| Formula | Theory | Remark | Result |
|---|---|---|---|
| a-Zn$_{0.52}$In$_{0.29}$Si$_{0.19}$O$_{1.335}$ | r²SCAN+rVV10 | a learned potential made the glass | mean Born charge (In) 3.20 e; mean Born charge (O) -1.97 e; mean Born charge (Si) 3.19 e; mean Born charge (Zn) 2.10 e |
| amorphous Ge44Se56 | r²SCAN+rVV10 | a learned potential made the glass | mean Born charge (Ge) 2.27 e; mean Born charge (Se) -1.79 e |
| a-As$_{13}$Sb$_{31}$Se$_{56}$ | r²SCAN+rVV10 | a learned potential made the glass | mean Born charge (As) 1.04 e; mean Born charge (Sb) 3.07 e; mean Born charge (Se) -1.97 e |
| a-Zn$_{0.47}$Sn$_{0.37}$Ga$_{0.16}$O$_{1.45}$ | r²SCAN+rVV10 | a learned potential made the glass | mean Born charge (Ga) 3.02 e; mean Born charge (O) -2.06 e; mean Born charge (Sn) 3.97 e; mean Born charge (Zn) 2.20 e |
| a-Ge$_{0.78}$Pb$_{0.22}$O$_{1.78}$ | r²SCAN+rVV10 | a learned potential made the glass | mean Born charge (Ge) 3.37 e; mean Born charge (O) -1.82 e; mean Born charge (Pb) 2.80 e |
| a-SiAlBO$_x$N$_y$ (Si:Al:B = 63:28:9, O:N = 63:37) | r²SCAN+rVV10 | a learned potential made the glass | mean Born charge (Al) 2.78 e; mean Born charge (B) 1.98 e; mean Born charge (N) -2.13 e; mean Born charge (O) -1.83 e; mean Born charge (Si) 3.21 e |
| a-In$_{0.53}$Ge$_{0.22}$Zn$_{0.13}$Al$_{0.12}$O$_{1.545}$ | r²SCAN+rVV10 | a learned potential made the glass | mean Born charge (Al) 2.85 e; mean Born charge (Ge) 3.42 e; mean Born charge (In) 3.22 e; mean Born charge (O) -2.00 e; mean Born charge (Zn) 2.13 e |
| amorphous SiZrLaOx (Si:Zr:La = 83:12:5) | r²SCAN+rVV10 | a learned potential made the glass | mean Born charge (La) 3.86 e; mean Born charge (O) -1.75 e; mean Born charge (Si) 3.31 e; mean Born charge (Zr) 4.29 e |
| a-SiAlO$_x$N$_y$ (Si:Al = 66:34, O:N = 89:11) | r²SCAN+rVV10 | a learned potential made the glass | mean Born charge (Al) 2.68 e; mean Born charge (N) -1.99 e; mean Born charge (O) -1.70 e; mean Born charge (Si) 3.17 e |
| a-Ge$_7$Se$_{93}$ | r²SCAN+rVV10 | a learned potential made the glass | mean Born charge (Ge) 2.34 e; mean Born charge (Se) -0.18 e |
| a-Ti$_{0.51}$W$_{0.22}$Si$_{0.15}$Nb$_{0.12}$O$_{2.28}$ | r²SCAN+rVV10 | a learned potential made the glass | mean Born charge (Nb) 6.34 e; mean Born charge (O) -2.33 e; mean Born charge (Si) 4.15 e; mean Born charge (Ti) 5.20 e; mean Born charge (W) 5.91 e |
| amorphous Si71Mg29 oxynitride with 66% N | r²SCAN+rVV10 | a learned potential made the glass | mean Born charge (Mg) 2.11 e; mean Born charge (N) -2.33 e; mean Born charge (O) -1.98 e; mean Born charge (Si) 3.15 e |